r²SCAN predicts that orthorhombic Y$_{2}$TiO$_{5}$ (calculated at 300 K) has a phononic part of the thermal conductivity of 7.9 W/m-K, an isotope-pure lattice thermal conductivity (LTC) of 7.9 W/m-K, a κ$_{L}$ at 100 nm grain size of 4.7 W/m-K, a lattice contribution to the thermal diffusivity of 3.3 mm²/s, a C$_{V}$ per unit volume of 2.38 MJ/(m³ K) and a heat-capacity-weighted relative anharmonic linewidth (% of phonon frequency) of 2.0.
r²SCAN predicts that tetragonal Ba$_{3}$Fe$_{2}$O$_{5}$Te (space group P4/mmm) has an avg. Bader charge (Ba) of 1.49 e, an avg. Bader charge (Fe) of 1.70 e, an avg. Bader charge (O) of -1.31 e and an avg. Bader charge (Te) of -1.33 e.
r²SCAN predicts that crystalline Ta3NbN4 on amorphous Al2O3 with 4.5 O/nm² between them (remark: a learned potential made the glass) has a vacuum work function of the electrode cleaved from the insulator of 6.048 eV.
PBEsol+D3 predicts that trigonal SrMgO$_{2}$ (space group P3$_{1}$21) (remark: without LO-TO splitting) has a highest optical phonon frequency at Γ of 660 1/cm.
r²SCAN gives monoclinic KTeO$_{2}$F (space group P2$_{1}$/c) an average Bader volume per K atom of 19.9 Å³, an average Bader volume per Te atom of 19.7 Å³, an average Bader volume per O atom of 17.3 Å³ and an average Bader volume per F atom of 16.6 Å³.
r²SCAN gives tetragonal ordered Hf$_{0.5}$Ti$_{1.5}$As (space group I4mm) an imaginary part of the interband dielectric function at 0.5 eV of 49, an imaginary part of the interband dielectric function at 0.75 eV of 33, an imaginary part of the interband dielectric function at 1 eV of 32, an imaginary part of the interband dielectric function at 1.25 eV of 35, an imaginary part of the interband dielectric function at 1.5 eV of 27 and an imaginary part of the interband dielectric function at 2 eV of 18.
PBEsol predicts that tetragonal Ti$_{2}$MoBi (space group P4/mmm) has a D(E) averaged from about 0.4 eV below to about 0.4 eV above E$_{F}$ of 0.765 states/eV per atom.
r2SCAN+U predicts that tetragonal Ba$_{5}$Y$_{8}$Ni$_{4}$O$_{21}$ (space group I4/m) has a hole effective density of states (Nv) at 300 K of 1.4e+20 cm⁻³, an energy separation to the next valence band of the same spin of 0.01 eV and an E$_{VBM}$ − E$_{VBM}$(opposite spin) of 0.05 eV.
r²SCAN predicts that hexagonal ordered LaPdAs$_{0.5}$P$_{0.5}$ (space group P$\bar{6}$m2) has a cell volume per atom of 21.8 Å³ per atom.
r²SCAN predicts that monoclinic Sr$_{3}$Pd$_{4}$Al$_{7}$ (space group C2/m) has a bulk modulus of 62 GPa.
r2SCAN+rVV10 with HSE06 band edges gives Pnma TiSi(001) on P-3m1 ZrSe2(0001) (remark: this method failed a lab check: a barrier's change between two metals on one substrate) a barrier height Φ$_{Bn}$ of 0.16 eV and a barrier height Φ$_{Bp}$ of 0.69 eV.
r²SCAN gives trigonal Zr$_{2}$Ti$_{6}$Tc (space group P$\bar{3}$1m) a formation enthalpy of 0.00 eV per atom.
r2SCAN+rVV10 predicts that orthorhombic Sr$_{2}$MnScSe$_{5}$ (space group Cmc2$_{1}$) has an electric field gradient V$_{zz}$ at Mn of -1.26 ×10²¹ V/m², a (V$_{xx}$ − V$_{yy}$)/V$_{zz}$ at the Mn site of 0.94, a Mn quadrupolar coupling constant C$_{Q}$ (absolute value) of 10.1 MHz, a highest Mn NQR frequency of 2.69 MHz, an electric field gradient V$_{zz}$ at Sc of 1.02 ×10²¹ V/m² and a (V$_{xx}$ − V$_{yy}$)/V$_{zz}$ at the Sc site of 0.93.
PBEsol predicts that the (111) tetragonal LiNiPd$_{2}$ surface (space group P4/mmm) has a specific surface energy of 1.60 J/m2.
r2SCAN + spin-orbit coupling predicts that RbTlSrCl6 (space group P-31c) has an energy separation of the spin-split valence bands of 0.00 meV, a valence-band spin-splitting coefficient α of 0.00 eV Å, a conduction-electron spin splitting of 0.00 meV and a SOC-induced spin-splitting parameter α (conduction band) of 0.00 eV Å.
r²SCAN gives L10 PdPt a μ_0M_s of 0.20 T and a DOS spin polarization at E$_{F}$ of -18 %.